Computed values

Q: What does r2SCAN+rVV10 shifted to the HSE06 gap give for HgGaSeBr (space group P3m1)?
A: The long-wavelength refractive index is 2.50, the clamped-ion dielectric permittivity ε(∞) is 6.26, the refractive index at a wavelength of 589 nm is 2.82, the Δn(λ → ∞) is 0.013, the birefringence value (Δn) at λ = 589 nm is 0.010 and the direct absorption edge (α = 1 μm⁻¹) is 2.38 eV.

Task: estimate the r2SCAN+rVV10 result for Sc2CF2 (space group R-3m) (at 300 K).
Answer: phonon frequency below which 50% of the heat is carried 116 cm^-1 and phonon frequency below which 90% of the heat is carried 238 cm^-1

Q: What does r2SCAN with HSE06 band edges give for a C_O center in yttrium oxytungstate (space group P2₁2₁2₁) (lattice site 4a (0.18 0.64 0.82), growth environment most favourable for its incorporation) (remark: further charges may be stable)?
A: The formation energy in the -2 charge state with the Fermi level at the valence band maximum is 11.06 eV.

Task: estimate the r2SCAN result for indium metal (space group Cmcm).
Answer: theoretical bandgap 0.00 eV
When In (phase not stated) is measured, the band gap is 0 eV (a metal, no gap).

Q: What does r2SCAN with HSE06 band edges give for Ir vacancy in TiFeIrAl (space group F-43m) (in the growth that favours it most)?
A: The formation energy in the 0 charge state with the Fermi level at the valence band maximum is 3.06 eV, the formation energy in the -1 charge state with the Fermi level at the valence band maximum is 3.06 eV, the formation energy in the -2 charge state with the Fermi level at the valence band maximum is 3.08 eV and the formation energy in the -3 charge state with the Fermi level at the valence band maximum is 3.11 eV.

Q: What does r2SCAN with spin–orbit coupling give for conduction electrons in KB₂₁H₁₈ (space group C2)?
A: The thermoelectric power at 900 K and a carrier density of 1e+18 cm⁻³ is -761 μV K⁻¹, the thermoelectric power at 900 K and a carrier density of 1e+19 cm⁻³ is -563 μV K⁻¹, the thermoelectric power at 900 K and a carrier density of 1e+20 cm⁻³ is -364 μV K⁻¹ and the thermoelectric power at 900 K and a carrier density of 1e+21 cm⁻³ is -163 μV K⁻¹.

Q: What does MACE-MPA-0 (machine-learned potential) give for LuNiSi (space group I4₁md)?
A: The arithmetic mean of the Voigt and Reuss shear moduli is 36.29 GPa, the modulus of elasticity (Hill average) is 97.98 GPa, the C11 is 130.8 GPa, the C12 is 85.65 GPa, the C13 is 98.10 GPa and the C33 is 169.5 GPa.

Task: estimate the HSE06 with spin–orbit coupling result for electrons in Zn(N3)2 (space group P21/c) (remark: The electrons are so heavy that they may hop rather than move in bands, which the calculation assumes).
Answer: (S²σ/τ)_max at T = 300 K 8.5 ×10¹⁰ W/(m K² s), (S²σ/τ)_max at T = 600 K 12 ×10¹⁰ W/(m K² s) and (S²σ/τ)_max at T = 900 K 14 ×10¹⁰ W/(m K² s)

Task: estimate the r2SCAN result for Ti₇TaN₈ (space group Fm-3m).
Answer: zz component of the Ta electric-field-gradient tensor in its principal axis system 0.00 ×10²¹ V/m²

Q: What does r2SCAN give for TiZn (space group Pmma)?
A: The zz component of the Ti electric-field-gradient tensor in its principal axis system is -1.56 ×10²¹ V/m², the EFG asymmetry (Ti) is 0.11, the absolute value of the nuclear quadrupole coupling constant of titanium is 9.30 MHz, the highest Ti NQR frequency is 1.99 MHz, the zz component of the Zn electric-field-gradient tensor in its principal axis system is 2.05 ×10²¹ V/m² and the EFG asymmetry (Zn) is 0.56.

Task: estimate the r2SCAN result for La3PdO (space group Pnma).
Answer: ε2^inter(0.5 eV) 69, ε2^inter(0.75 eV) 50, ε2^inter(1 eV) 37, ε2^inter(1.25 eV) 27, ε2^inter(1.5 eV) 23 and ε2^inter(2 eV) 13

Task: estimate the r2SCAN+U+rVV10 result for K₂VCl₄ (space group I4/mmm).
Answer: m* of holes parallel to the (001) plane 5.5 m0 and hole effective mass along [001] 40 m0

Task: estimate the r2SCAN result for a Hf_W center in VWCr₂ (space group P4/mmm) (1 out of 8).
Answer: cell parameter a 4.194 Å, cell length c 2.976 Å, ⟨dNN⟩ (dopant site, 8-fold coordination) 2.620 Å and change in average atomic volume 1.020 %

Task: estimate the r2SCAN result for NiRu3Al4 (space group Pmmm).
Answer: real part of the dielectric function at 633 nm 0.64 and ε″(633 nm) 13

Task: estimate the r2SCAN result for AmIrIn (space group P-62m).
Answer: cell volume per atom 21.9 Å3/atom

Q: What does r2SCAN shifted to the HSE06 gap give for MgWTe₃O₁₂ (space group P2)?
A: The long-wavelength refractive index is 2.11, the clamped-ion dielectric permittivity ε(∞) is 4.46, the refractive index at a wavelength of 589 nm is 2.23, the Δn(λ → ∞) is 0.200, the birefringence value (Δn) at λ = 589 nm is 0.275 and the direct absorption edge (α = 1 μm⁻¹) is 2.80 eV.